First-principles data

At the r²SCAN shifted to the HSE06 gap level, cubic ordered RbHg0.5Zn0.5F3 in Fm-3m shows a refractive index at long wavelengths of 1.57, an electronic permittivity of 2.47, a refractive index at 589 nm of 1.59, a Abbe number of 47, an onset of direct absorption at 1 per μm of 5.10 eV and a theoretical onset above band gap of 1.36 eV.
According to r²SCAN shifted to the HSE06 gap, rhombohedral BiInF6 in R-3 has a refractive index at long wavelengths of 1.58, an electronic permittivity of 2.49, a refractive index at 589 nm of 1.60, a birefringence at long wavelengths of 0.012, a birefringence at 589 nm of 0.013 and a Abbe number of 42.
According to r²SCAN shifted to the HSE06 gap, rhombohedral CdGa4As4S in R3m has a refractive index at long wavelengths of 3.10, an electronic permittivity of 9.63, a refractive index at 589 nm of 3.52, a birefringence at long wavelengths of 0.053, a birefringence at 589 nm of 0.036 and an onset of direct absorption at 1 per μm of 1.35 eV.
According to r²SCAN+U shifted to the HSE06 gap, triclinic KMnAs2O7 in P-1 has a refractive index at long wavelengths of 1.76, an electronic permittivity of 3.11, a refractive index at 589 nm of 1.80, a birefringence at long wavelengths of 0.099, a birefringence at 589 nm of 0.121 and a Abbe number of 26.
According to r²SCAN+rVV10 shifted to the HSE06 gap, triclinic NpH4I5 in P1 has a refractive index at long wavelengths of 2.30, an electronic permittivity of 5.30, a refractive index at 589 nm of 2.37, a birefringence at long wavelengths of 0.829, a birefringence at 589 nm of 1.220 and an onset of direct absorption at 1 per μm of 1.85 eV.
At the r²SCAN+rVV10 shifted to the HSE06 gap level, Cs2Cd3Br8 in C2/m shows a refractive index at long wavelengths of 1.80, an electronic permittivity of 3.23, a refractive index at 589 nm of 1.84, a birefringence at long wavelengths of 0.005, a birefringence at 589 nm of 0.006 and a Abbe number of 28.
According to r²SCAN+rVV10 shifted to the HSE06 gap, CdGaAlTeS3 in P1 has a refractive index at long wavelengths of 2.40, an electronic permittivity of 5.77, a refractive index at 589 nm of 2.54, a birefringence at long wavelengths of 0.053, a birefringence at 589 nm of 0.063 and a Abbe number of 13.
At the r²SCAN shifted to the HSE06 gap level, rhombohedral Li3CeS3 in R-3 shows a refractive index at long wavelengths of 1.95, an electronic permittivity of 3.80, a refractive index at 589 nm of 1.99, a birefringence at long wavelengths of 0.015, a birefringence at 589 nm of 0.014 and a Abbe number of 31.
At the r²SCAN shifted to the HSE06 gap level, rhombohedral Pb3Si2O7 in R-3c shows a refractive index at long wavelengths of 1.98, an electronic permittivity of 3.90, a refractive index at 589 nm of 2.03, a birefringence at long wavelengths of 0.008, a birefringence at 589 nm of 0.010 and a Abbe number of 24. Experiment gives it a refractive index of 2.05 (barysilite, at 589 nm, along c).
According to r²SCAN+U shifted to the HSE06 gap, Li2FeTeO6 in P1 has a refractive index at long wavelengths of 2.67, an electronic permittivity of 7.15, a refractive index at 589 nm of 3.18, a birefringence at long wavelengths of 0.767, a birefringence at 589 nm of 1.525 and an onset of direct absorption at 1 per μm of 1.57 eV.
At the r²SCAN shifted to the HSE06 gap level, orthorhombic Cs2LiVO4 in Cmc21 shows a refractive index at long wavelengths of 1.78, an electronic permittivity of 3.16, a refractive index at 589 nm of 1.81, a birefringence at long wavelengths of 0.013, a birefringence at 589 nm of 0.015 and a Abbe number of 36.
At the r²SCAN+rVV10 shifted to the HSE06 gap level, monoclinic C12H8FeN10 in C2/m shows a refractive index at long wavelengths of 1.85, an electronic permittivity of 3.43, a refractive index at 589 nm of 1.93, a birefringence at long wavelengths of 0.123, a birefringence at 589 nm of 0.231 and a Abbe number of 10.
At the r²SCAN+U shifted to the HSE06 gap level, monoclinic Ba5Fe3W2O15 in C2/m shows a refractive index at long wavelengths of 2.30, an electronic permittivity of 5.29, a refractive index at 589 nm of 2.38, a birefringence at long wavelengths of 0.073, a birefringence at 589 nm of 0.028 and an onset of direct absorption at 1 per μm of 1.32 eV.
At the r²SCAN+rVV10 shifted to the HSE06 gap level, C16H13BrFN3O2S in P-1 shows a refractive index at long wavelengths of 1.88, an electronic permittivity of 3.53, a refractive index at 589 nm of 2.03, a birefringence at long wavelengths of 0.643, a birefringence at 589 nm of 0.924 and an onset of direct absorption at 1 per μm of 2.99 eV.
According to r²SCAN+rVV10 shifted to the HSE06 gap, monoclinic (NH4)2PaF7 (ammonium heptafluoroprotactinate) in P21/c has a refractive index at long wavelengths of 1.56, an electronic permittivity of 2.42, a refractive index at 589 nm of 1.57, a birefringence at long wavelengths of 0.029, a birefringence at 589 nm of 0.032 and a Abbe number of 57.
According to r²SCAN+rVV10 shifted to the HSE06 gap, rhombohedral SrAg2PbCl6 in R-3 has a refractive index at long wavelengths of 1.87, an electronic permittivity of 3.48, a refractive index at 589 nm of 1.91, a birefringence at long wavelengths of 0.026, a birefringence at 589 nm of 0.029 and a Abbe number of 27.